Crystal & Space group & Case & Functional & Theoretical electronic band gap [eV] \\
\hline
tetragonal BaCuIn5 & P4/mmm & - & HSE06 & 0.00 \\
La0.208Lu1.792O3 & Ia-3 & configurationally random alloy & HSE06 & 5.22 \\
monoclinic lithium yttrium iodide & C2 & - & HSE06 & 4.06 \\
monoclinic BaTa2Se6 & C2/m & - & HSE06 & 1.42 \\